When NbTaK2O6 (P4/mmm) is calculated with WC, the cell volume is 126.6 Å³, the number of formula units Z is 1 and the volume per atom is 12.66 Å³.
When NiCoV6 (Pm-3) is calculated with DFT-PBEsol, the cell volume (8 atoms) is 97.34 Å³.
We ran DFT-r2SCAN on HfAl2BaO6 (R-3) and found that its cell volume (hexagonal axes) is 428.2 Å³, its number of atoms in the cell is 30 and its volume per atom is 14.27 Å³.
When CoTa2C2 (P4/mnc) is calculated with DFT-PBE, the cell volume (Z = 4) is 212.0 Å³.